DFT results

lutetium cadmium oxide (Lu2CdO4) (space group Fd-3m)
functional: r²SCAN
magnetic moment: 0.00 μB/formula unit

RbAu2IBr6 (space group P1)
functional: r2SCAN+rVV10
magnetic moment: 0.00 μB per formula unit

Zr5Zn39 intermetallic (space group C2/m)
functional: r²SCAN
magnetic moment: 0.00 μB/formula unit

CrFe5Ga2 (space group I4/mmm)
functional: PBEsol
remark: another spin order may be lower
magnetic moment: 4.49 μB per formula unit

lutetium chromium selenide (LuCrSe3) (space group Pnma)
functional: r2SCAN+rVV10
total magnetic moment: 0.00 μB/formula unit

molybdenum chromium oxide (MoCr3O8) (space group Cmmm)
functional: r²SCAN
net moment: 8.00 μB/formula unit

BaSi(PO4)2 (space group C2/m)
functional: r2SCAN+rVV10
total spin moment: 0.00 μB per formula unit

NiCu3 intermetallic (space group C2/m)
functional: HSE06
remark: another spin order may be lower
net magnetic moment: 0.78 μB per formula unit

Ti2PtAl3 (space group Cmmm)
functional: r²SCAN
net moment per formula unit: 0.00 μB

cesium tantalum oxide (CsTa3O8) (space group Cmcm)
functional: HSE06
net moment m per formula unit: 0.00 μB

Pd(BF4)F (space group Cmcm)
functional: r²SCAN
magnetic moment: 0.00 μB per formula unit

Cd2CuP2O8 (space group P-1)
functional: HISS
remark: other calculations of this phase find no net moment
magnetic moment: 1.00 μB/formula unit

hafnium telluride (Hf2Te5) (space group Pmma)
functional: r2SCAN+rVV10
total magnetic moment: 0.00 μB per formula unit

strontium mercury fluoride (SrHgF4) (space group I4/mcm)
functional: PBEsol
magnetic moment per formula unit: 0.00 μB

potassium cadmium chromium bromide (KCdCrBr6) (space group P312)
functional: CAM-B3LYP
remark: another spin order may be lower
magnetic moment: 3.00 μB/formula unit

strontium calcium iridium oxide (Sr5CaIr4O18) (space group Pc)
functional: r²SCAN
net magnetic moment: 0.00 μB/formula unit

IrPd21Ge8Te6 (space group Cm)
functional: r²SCAN
total spin moment: 0.00 μB/formula unit

dysprosium scandium sulfide (Dy2Sc2S5) (space group C2/m)
functional: r²SCAN
remark: 4f moments left out
magnetic moment: 0.00 μB/formula unit

thallium telluride (Tl2Te3) (space group Pnma)
functional: r²SCAN
net magnetic moment: 0.00 μB/formula unit

cobalt germanide (Co2Ge) (space group Pnma)
functional: PBEsol
remark: doubtful
total spin moment per formula unit: 0.96 μB

manganese zinc telluride (Mn2ZnTe3) (space group P-3m1)
functional: LDA
remark: another spin order may be lower
magnetic moment: 7.43 μB/formula unit

V2MnRu3 (space group P4/mmm)
functional: PBEsol+SOC
remark: not the ground state
magnetic moment: 4.29 μB per formula unit

BaMg7Zn24O32 (space group P1)
functional: r2SCANh
magnetic moment per formula unit: 0.00 μB

Bi2CdCoO6 (space group P1)
functional: r2SCAN+U
net magnetic moment: 0.00 μB per formula unit

CuZn2Mn3O8 (space group P-1)
functional: r²SCAN
remark: the magnetic order is undecided
magnetic moment per formula unit: 2.00 μB

U2ReIr3 intermetallic (space group P63/mmc)
functional: r²SCAN
total magnetic moment: 3.99 μB/formula unit

Gd3Au6Ga2 intermetallic (space group Im-3m)
functional: PBE+U
remark: another spin order may be lower
total spin moment: 22.61 μB per formula unit

Ni2Si7P7 (space group C2)
functional: PBE
magnetic moment per formula unit: 0.00 μB

SbBrCl8 (space group C2)
functional: r2SCAN+D4
net moment: 0.00 μB/formula unit

strontium gold phosphide (Sr5AuP) (space group P21/m)
functional: r²SCAN
magnetic moment: 0.4 μB/formula unit

molybdenum indium gallium oxide (Mo2InGaO8) (space group Imm2)
functional: HSE06
remark: another spin order may be lower
magnetic moment per formula unit: 2.00 μB

SrCuSeF (space group P4/nmm)
functional: r²SCAN
total spin moment: 0.00 μB/formula unit